Formula, Symmetry, Functional, Result
PdF3, R-3c, DFT-r2SCAN, Pd 4d partial density of states at the Fermi level per eV per Pd atom 0.33; F 2p partial density of states at the Fermi level per eV per F atom 0.081
Li2SrYF8, #82, DFT-r2SCAN, Sr 4d partial density of states at the Fermi level per eV per Sr atom 0.036; Y 4d partial density of states at the Fermi level per eV per Y atom 0.020; F 2p partial density of states at the Fermi level per eV per F atom 1.26
Sc6Rh5Ge, #71, DFT-r2SCAN, Sc 3d partial density of states at the Fermi level per eV per Sc atom 0.24; Rh 4d partial density of states at the Fermi level per eV per Rh atom 0.34; Ge 4s partial density of states at the Fermi level per eV per Ge atom 0.065; Ge 4p partial density of states at the Fermi level per eV per Ge atom 0.32
Y2Co12Si7, P-6, DFT-r2SCAN, Y 4d partial density of states at the Fermi level per eV per Y atom 0.47; Co 3d partial density of states at the Fermi level per eV per Co atom 0.72; Si 3p partial density of states at the Fermi level per eV per Si atom 0.20
Cr2Ni9As, #2, DFT-r2SCAN, Cr 3d partial density of states at the Fermi level per eV per Cr atom 1.06; Ni 3d partial density of states at the Fermi level per eV per Ni atom 1.08; As 4s partial density of states at the Fermi level per eV per As atom 0.085; As 4p partial density of states at the Fermi level per eV per As atom 0.23
Sr2Eu2SnF10, #139, DFT-r2SCAN, Sr 4d partial density of states at the Fermi level per eV per Sr atom 0.001; Eu 5d partial density of states at the Fermi level per eV per Eu atom 0.005; Eu 4f partial density of states at the Fermi level per eV per Eu atom 1.52; Sn 5s partial density of states at the Fermi level per eV per Sn atom 0.00; Sn 5p partial density of states at the Fermi level per eV per Sn atom 0.087; F 2p partial density of states at the Fermi level per eV per F atom 0.004
Zr6Pd5Pt, #2, DFT-r2SCAN, Zr 4d partial density of states at the Fermi level per eV per Zr atom 1.01; Pd 4d partial density of states at the Fermi level per eV per Pd atom 0.22; Pt 5d partial density of states at the Fermi level per eV per Pt atom 0.23
La4Mg3Ni, #123, DFT-r2SCAN, La 5d partial density of states at the Fermi level per eV per La atom 1.04; La 4f partial density of states at the Fermi level per eV per La atom 0.10; Ni 3d partial density of states at the Fermi level per eV per Ni atom 0.48
Y5Co4Si10, #127, DFT-r2SCAN, Y 4d partial density of states at the Fermi level per eV per Y atom 0.47; Co 3d partial density of states at the Fermi level per eV per Co atom 0.69; Si 3p partial density of states at the Fermi level per eV per Si atom 0.22
rock salt holmium monoselenide, #225, DFT-r2SCAN, Ho 5d partial density of states at the Fermi level per eV per Ho atom 0.76; Se 4p partial density of states at the Fermi level per eV per Se atom 0.078
Zr5Sn3Se, #193, DFT-r2SCAN, Zr 4d partial density of states at the Fermi level per eV per Zr atom 0.57; Sn 5s partial density of states at the Fermi level per eV per Sn atom 0.002; Sn 5p partial density of states at the Fermi level per eV per Sn atom 0.055; Se 4p partial density of states at the Fermi level per eV per Se atom 0.039
Zr5Sb, Cmmm, DFT-r2SCAN, Zr 4d partial density of states at the Fermi level per eV per Zr atom 1.18; Sb 5s partial density of states at the Fermi level per eV per Sb atom 0.025; Sb 5p partial density of states at the Fermi level per eV per Sb atom 0.17